Computed values

r2SCAN with HSE06 band edges gives interstitial O in Mg3ZnO4 [P-43m] (remark: further charges may be stable) a spectral width of the emission at T = 300 K (e⁻ capture, initial q = +1) of 0.52 eV. r2SCAN meta-GGA predicts that Y3Mg3PtCuAu [#174] has an energy width ΔE of the hyperbolic window of 0.00 eV and a mean imaginary dielectric constant ε₂ due to interband transitions at wavelengths of 800 to 2500 nm of 38. r2SCAN meta-GGA gives Zn3BeS4 [#160] an average on-site IFC (Zn) of 124 N/m, an average on-site IFC (Be) of 99 N/m and an average on-site IFC (S) of 166 N/m. HSE06 hybrid DFT gives TlPO3 [#114] a calculated energy band gap of 4.5 eV. MACE-MPA-0 (machine-learned potential) predicts that BaMg5Ni2 [#71] has a lowest optical-branch frequency at the BZ center (negative for an imaginary mode) of 69.74 1/cm. r2SCAN meta-GGA gives BaLaON [#29] (at T = 300 K) a median heat-carrier speed in the least thermally conductive direction of 1.5 km s⁻¹ and a τ_median of heat carriers along the axis of smallest κ of 16 ps. r2SCAN meta-GGA predicts that Ca2Rh3Al [#166] has a principal EFG component Vzz at the Ca site of 0.53 ×10²¹ V/m², an asymmetry parameter of the electric field gradient at Ca of 0.00, an absolute value of eQV_zz/h at the calcium nucleus of 0.527 MHz, a highest pure quadrupole resonance frequency of calcium of 0.113 MHz, a principal EFG component Vzz at the Rh site of -8.90 ×10²¹ V/m² and an asymmetry parameter of the electric field gradient at Rh of 0.44. r2SCAN meta-GGA predicts that Sc5In2Al [#139] (remark: metallic, and in good metals electrons carry most of the heat) has a K/G of 1.89, a vl of 5.13 km s⁻¹, a transverse acoustic velocity of 2.86 km s⁻¹, an average acoustic velocity of 3.18 km s⁻¹, a Debye temperature of 337 K and a minimal lattice thermal conductivity (k_min) of 0.76 W/m-K. DFT (PBEsol) gives HfZr3STe7 [#156] (remark: doubtful: it includes the strain energy of another functional's geometry) an E_f of -0.9 eV atom⁻¹. r2SCAN+rVV10 predicts that SrGe2As2 [R-3m] has a DOS at the Fermi level of 0.015 per eV per atom. HSE06 hybrid DFT gives Ta5WMo6 [#71] an electronic DOS in a window of about ±0.4 eV centered on the Fermi energy of 0.516 states/eV per atom. r2SCAN with HSE06 band edges predicts that a Mg dopant on a La site (Mg_La) in La3CuO2S3 [#62] (Wyckoff 4c, x = 0.29, y = 0.25, z = 0.39, in the chemical potential limit that most favors the defect) (remark: further charges may be stable) has a defect formation enthalpy with the Fermi energy at midgap of 0.77 eV.